DFT results

formula	space group	case	method	lattice constant a [Å]	density [g/cm³]	mean distance to the nearest neighbour [Å]	shortest distance from Te to its first shell of neighbours [Å]	longest distance from Te to its first shell of neighbours [Å]	change in volume [%]	experiment
cubic dipotassium telluride	Fm-3m	pressure: 4.5 GPa	GGA-PBEsol	7.560	3.164	3.273	3.273	3.273	-18.07	K2Te (fluorite, Fm-3m) at ambient pressure: a = 8.15 Å (X-ray diffraction), density = 2.51 g/cm³ (X-ray)